Task: estimate the Boltzmann equation in the hybrid HSE06 result for Zn3BeS4 (R3m, rhombohedral).
Answer: coherence fraction κC/κL at 300 K (HSE06, BTE) 1.70 %, ratio of κL along the most conductive direction to that along the least conductive at 300 K (Boltzmann transport, HSE06) 1.10, min. principal κL (300 K, BTE, HSE06) 15.87 W/(m·K), HSE06-BTE average phonon linewidth normalized by frequency at 300 K 1.27 % and Tr(κph)/3 at 300 K at the HSE06 level 16.91 W/(m·K)

Task: estimate the Boltzmann equation in the hybrid HSE06 result for orthorhombic zinc germanium nitride.
Answer: coherence fraction κC/κL at 300 K (HSE06, BTE) 0.34 %, ratio of κL along the most conductive direction to that along the least conductive at 300 K (Boltzmann transport, HSE06) 1.08, min. principal κL (300 K, BTE, HSE06) 62.87 W/(m·K), HSE06-BTE average phonon linewidth normalized by frequency at 300 K 0.71 % and Tr(κph)/3 at 300 K at the HSE06 level 64.8 W/(m·K)